DFT results

At the HSE level, the (001) surface of Sr2SmSbO6 [P21/c] (ending in O over 2 Sr, from the bulk band edges) (remark: 4f levels left out) shows a VBM depth below vacuum of 5.35 eV.
According to DFT-LDA, ZrAuAl2 [P4/mmm] has a frequency of the lowest Γ-point optical mode (negative values denote imaginary frequencies) of 89.37 1/cm.
According to r2SCAN+U, ZrV4O12 [R-3] has a shear modulus of 24 GPa and a Young modulus of 57 GPa.
At the r2SCAN+rVV10 level, Ag2AsSe5 [P1] shows a principal EFG component Vzz at the As site of -15.2 ×10²¹ V/m², an arsenic electric field gradient (EFG) asymmetry parameter of 0.32, a magnitude of e²qQ/h at the As site of 114 MHz and a highest As NQR frequency of 58.1 MHz.
According to r2SCAN with HSE06 band edges, As on Ge's site in Ca3Ge4 [P63/m] (site 12i at 0.09 0.35 0.1) has a (+1/0) charge transition level above the VBM of 0.69 eV and a (+1/0) charge transition level below the CBM of 0.01 eV.
According to r²SCAN, La2Cr3O12 [Fddd] has a shear modulus of 19.6 GPa, a Young modulus of 53.3 GPa, a Poisson's ratio (μ) of 0.36, a calculated density of 3.87 g/cm3, a B of 58.8 GPa and a universal elastic anisotropy index of 5.5.
At the r2SCAN+rVV10 level, K2SmTmTe4 [P2/m] (remark: 4f levels left out) shows an E_above_hull of 3 meV atom⁻¹, a calculated density of 5.38 g/cm3 and a formation energy E_f calculated with spin–orbit coupling (SOC) of -1.633 eV per atom.
At the r2SCAN+rVV10 level, C6H3Li2N3O7 [P21] shows a calculated Eg^dir of 3.00 eV.
According to r2SCAN+U + SOC, p-type carriers in cesium hexafluoronickelate(IV) [Fm-3m] (remark: The holes are so heavy that they may hop rather than move in bands, which the calculation assumes) has a thermopower S with 1e+18 carriers/cm³ at 300 K of 765 μV K⁻¹, a thermopower S with 1e+19 carriers/cm³ at 300 K of 567 μV K⁻¹, a thermopower S with 1e+20 carriers/cm³ at 300 K of 371 μV K⁻¹ and a thermopower S with 1e+21 carriers/cm³ at 300 K of 187 μV K⁻¹.
According to r2SCAN + SOC, K2Li2P2O7 [C2/c] has an energy separation of the spin-split valence bands of 0.00 meV, a spin-splitting parameter α of the valence band of 0.00 eV Å, a spin splitting of the conduction band of 0.00 meV and a coefficient α of the linear-in-k spin splitting in the conduction band of 0.00 eV Å.
According to r²SCAN, Ag2HfF6 [P-62m] has an E_above_hull of 15 meV atom⁻¹, an energy of cohesion of 4.73 eV per atom, a calculated density of 7.57 g/cm3 and a formation energy E_f calculated with spin–orbit coupling (SOC) of -2.793 eV per atom.
According to GGA-PBEsol, Cl-site Br in Cu2Te2O5Cl2 [P-4] (1-in-8 replacement) (remark: not the ground state) has a total spin moment ms of the cell of 8 μB and a maximum spin magnetic moment on a single atom of 0.581 μB.
According to r2SCAN + SOC, p-type carriers in ScSbSe3 [R3m] (remark: The undoped crystal's own electrons and holes change the coefficient by 10 μV/K or more up to 10¹⁸ per cm³ at 900 K, and the second set's often at heavier doping and lower temperature too. Those values hang on the gap, and on giving electrons and holes the same relaxation time. r2SCAN usually makes a gap too narrow. HSE06 gives these bands a gap of 0.98 eV) has a thermopower S with 1e+18 carriers/cm³ at 300 K of 444 μV K⁻¹, a thermopower S with 1e+19 carriers/cm³ at 300 K of 251 μV K⁻¹, a thermopower S with 1e+20 carriers/cm³ at 300 K of 100 μV K⁻¹ and a thermopower S with 1e+21 carriers/cm³ at 300 K of 22 μV K⁻¹.
According to r²SCAN, SrMo6Se4S4 [P1] has a Bader volume averaged over Sr sites of 19.4 Å^3, a Bader volume averaged over Mo sites of 13.8 Å^3, a Bader volume averaged over Se sites of 27.5 Å^3 and a Bader volume averaged over S sites of 24.4 Å^3.
According to r2SCAN+D3(BJ)-ATM, In-site Au in Bi2Te3-type indium(III) telluride [R-3m] (12.5% Au doping) has a N(E) within ~0.4 eV of EF of 0.364 states/eV per atom.
At the DFT-LDA level, Ag3AsSe4(1 0 0) [Pmn21] (11.9-Å-thick slab) shows a VBM depth below vacuum of 5.10 eV.
According to r²SCAN, MgRuIr6 [P4/mmm] has an imaginary part of the interband dielectric function at 0.5 eV of 113, an imaginary part of the interband dielectric function at 0.75 eV of 73, an imaginary part of the interband dielectric function at 1 eV of 85, an imaginary part of the interband dielectric function at 1.25 eV of 79, an imaginary part of the interband dielectric function at 1.5 eV of 71 and an imaginary part of the interband dielectric function at 2 eV of 45.
At the r²SCAN level, CaCdSiO4 [Pnma] shows an E(VB) − E(VB−1) of 0.00 eV.
At the r²SCAN level, Ir2O5 [C2/c] shows an elastic tensor component C44 of 177 GPa, an elastic tensor component C55 of 75.7 GPa, an elastic tensor component C66 of 93.2 GPa, an elastic tensor component C15 of 52.2 GPa, an elastic tensor component C25 of -11.6 GPa and an elastic tensor component C35 of 4.0 GPa.
According to r²SCAN, Ba2MgPd4Sn3 [P-4m2] has a principal EFG component Vzz at the Ba site of -3.02 ×10²¹ V/m², a barium electric field gradient (EFG) asymmetry parameter of 0.21, a magnitude of e²qQ/h at the Ba site of 17.2 MHz, a highest Ba NQR frequency of 8.68 MHz, a principal EFG component Vzz at the Mg site of 1.36 ×10²¹ V/m² and a magnesium electric field gradient (EFG) asymmetry parameter of 0.00.
According to r²SCAN, Pt4GaBi5 [C2/m] has a real part of the relative permittivity at 633 nm of -6.7 and an imaginary permittivity ε″ at 633 nm of 23.
At the r2SCAN shifted to the HSE06 gap level, Nd3ScO6 [R-3] shows an ordinary refractive index at 589 nm of 2.00 and a c-axis refractive index at 589 nm of 1.99.
At the optB86b-vdW level, tin sesquioxide [R-3] shows a volume of 17.1 A^3/atom.
According to mBEEF, CsKLaBiS4 [P2/m] (with the lattice vectors of CsKLaBiSe4) has a calculated smallest direct gap of 2.288 eV.
According to r2SCAN+D3, Tl2SnS3 [C2/m] has a ΔEf of -0.51 eV per atom.
At the r²SCAN level, Zr2Rh4Zn3 [C2/m] shows a ΔEf of -0.69 eV per atom.
At the SevenNet-l3i5 (machine-learned potential) level, VWGe4 [P4/mmm] shows an elastic constant C44 of 71.66 GPa, a Poisson's ratio from the Hill-averaged bulk and shear moduli of 0.320, a longitudinal wave velocity of the polycrystalline aggregate of 4.697 km s⁻¹, a transverse elastic wave velocity in the polycrystal of 2.418 km s⁻¹ and a θD from elastic constants of 326.2 K.
At the r²SCAN level, Ti4Pd5Ag [P4/mmm] shows a ΔEf of -0.48 eV per atom.
At the r2SCAN+rVV10 level, gallium(III) selenide [I41md] (T/K = 600) shows a κL along a of 1.3 W/(m K), a b-direction phonon thermal conductivity kph of 1.3 W/(m K) and a κL along c of 1.1 W/(m K).
At the GGA-PBEsol level, MnIrBr6 [R-3] shows a ΔEf of -0.52 eV per atom.
At the r²SCAN level, IrGeP [Pmn21] (T/K = 600) shows a κL along a of 13 W/(m K), a b-direction phonon thermal conductivity kph of 12 W/(m K) and a κL along c of 14 W/(m K).
At the r2SCAN+rVV10 level, InZr2S4 [P2/m] shows a calculated bandgap of 0.00 eV.